DFT results

r2SCAN gives In3N3Nb2Ti4 (No. 15) an average volume per atom of 14.7 Å3/atom.

mBEEF gives LaRh2Ti2 (No. 69) an average volume per atom of 19.6 Å3/atom.